DFT results

Crystal & Space group & Theory & Remark & Result \\
\hline
LaPtGa$_4$ & Cmcm, No. 63 & DFT (r2SCAN) & - & E above hull 56 meV atom⁻¹; cohesive energy E$_c$ 4.24 eV atom⁻¹; DOS at the Fermi level 0.28 per eV per atom; γ$_{band}$ 3.96 mJ/(mol K²); crystal density 8.76 g/cc; ΔH$_f$ (incl. SOC) -0.739 eV atom⁻¹ \\
Y$_2$ZnIn$_2$ & Amm2, No. 38 & DFT (r2SCAN) & - & E above hull 58 meV atom⁻¹; cohesive energy E$_c$ 3.45 eV atom⁻¹; DOS at the Fermi level 0.62 per eV per atom; γ$_{band}$ 7.25 mJ/(mol K²); crystal density 6.53 g/cc \\
Ba$_2$Al$_2$Sb$_3$ & C2/m, No. 12 & r2SCAN+rVV10 & - & E above hull 81 meV atom⁻¹; cohesive energy E$_c$ 3.66 eV atom⁻¹; DOS at the Fermi level 0.22 per eV per atom; γ$_{band}$ 3.71 mJ/(mol K²); crystal density 4.97 g/cc; ΔH$_f$ (incl. SOC) -0.757 eV atom⁻¹ \\
Sc$_8$PtAl$_2$ & Immm, No. 71 & DFT (r2SCAN) & - & E above hull 74 meV atom⁻¹; cohesive energy E$_c$ 4.53 eV atom⁻¹; DOS at the Fermi level 0.63 per eV per atom; γ$_{band}$ 16.4 mJ/(mol K²); crystal density 4.25 g/cc; ΔH$_f$ (incl. SOC) -0.426 eV atom⁻¹ \\
Ni$_9$Ge$_4$B$_2$ & I$\bar{4}$2m, No. 121 & DFT (r2SCAN) & - & E above hull 11 meV atom⁻¹; cohesive energy E$_c$ 4.93 eV atom⁻¹; DOS at the Fermi level 0.37 per eV per atom; γ$_{band}$ 13.2 mJ/(mol K²); crystal density 8.56 g/cc \\
ErNiAl$_4$ & Cmcm, No. 63 & DFT (r2SCAN) & - & E above hull 0.0 meV atom⁻¹; DOS at the Fermi level 0.31 per eV per atom; γ$_{band}$ 4.44 mJ/(mol K²); crystal density 5.51 g/cc \\
SrPt$_3$In$_3$ & P6$_3$/m, No. 176 & DFT (r2SCAN) & - & E above hull 88 meV atom⁻¹; cohesive energy E$_c$ 4.39 eV atom⁻¹; DOS at the Fermi level 0.27 per eV per atom; γ$_{band}$ 4.41 mJ/(mol K²); crystal density 10.15 g/cc; ΔH$_f$ (incl. SOC) -0.637 eV atom⁻¹ \\
LaMg$_9$Ni$_3$ & C2/m, No. 12 & DFT (r2SCAN) & - & E above hull 63 meV atom⁻¹; cohesive energy E$_c$ 2.63 eV atom⁻¹; DOS at the Fermi level 0.52 per eV per atom; γ$_{band}$ 16.0 mJ/(mol K²); crystal density 3.52 g/cc \\
Mg$_6$Pd$_2$Zn & P$\bar{3}$m1, No. 164 & DFT (r2SCAN) & - & E above hull 52 meV atom⁻¹; cohesive energy E$_c$ 2.57 eV atom⁻¹; DOS at the Fermi level 0.28 per eV per atom; γ$_{band}$ 5.85 mJ/(mol K²); crystal density 4.40 g/cc \\
VRu4Ge3 & I4/mmm & DFT (r2SCAN) & - & E above hull 57 meV atom⁻¹; cohesive energy E$_c$ 5.48 eV atom⁻¹; DOS at the Fermi level 0.29 per eV per atom; γ$_{band}$ 5.44 mJ/(mol K²); crystal density 10.33 g/cc \\
VPd5Au6 & Cmmm & DFT (r2SCAN) & - & E above hull 20 meV atom⁻¹; cohesive energy E$_c$ 3.95 eV atom⁻¹; DOS at the Fermi level 0.45 per eV per atom; γ$_{band}$ 12.7 mJ/(mol K²); crystal density 15.13 g/cc; ΔH$_f$ (incl. SOC) -0.154 eV atom⁻¹ \\
CuGa$_2$Se$_4$ & P$\bar{4}$2m, No. 111 & DFT (r2SCAN) & - & E above hull 38 meV atom⁻¹; cohesive energy E$_c$ 3.35 eV atom⁻¹; DOS at the Fermi level 0.58 per eV per atom; γ$_{band}$ 9.59 mJ/(mol K²); crystal density 5.26 g/cc \\
Eu2PI & R-3m & r2SCAN+rVV10 & - & E above hull 0.0 meV atom⁻¹; cohesive energy E$_c$ 4.12 eV atom⁻¹; DOS at the Fermi level 0.41 per eV per atom; γ$_{band}$ 3.84 mJ/(mol K²); crystal density 6.18 g/cc; ΔH$_f$ (incl. SOC) -1.671 eV atom⁻¹ \\
YIr2Zn4 & P42/mnm & DFT (r2SCAN) & - & E above hull 66 meV atom⁻¹; cohesive energy E$_c$ 3.91 eV atom⁻¹; DOS at the Fermi level 0.44 per eV per atom; γ$_{band}$ 7.21 mJ/(mol K²); crystal density 10.6 g/cc; ΔH$_f$ (incl. SOC) -0.430 eV atom⁻¹ \\
anti-ThCr2Si2-type Ho$_2$BiO$_2$ & - & DFT (r2SCAN) & 4f levels left out & E above hull 0.0 meV atom⁻¹; DOS at the Fermi level 0.11 per eV per atom; γ$_{band}$ 1.35 mJ/(mol K²); crystal density 9.61 g/cc; ΔH$_f$ (incl. SOC) -2.986 eV atom⁻¹ \\
K$_2$Ag$_2$TeSe$_4$ & C2/m, No. 12 & r2SCAN+rVV10 & - & E above hull 43 meV atom⁻¹; cohesive energy E$_c$ 2.95 eV atom⁻¹; DOS at the Fermi level 0.10 per eV per atom; γ$_{band}$ 2.07 mJ/(mol K²); crystal density 5.18 g/cc; ΔH$_f$ (incl. SOC) -0.556 eV atom⁻¹ \\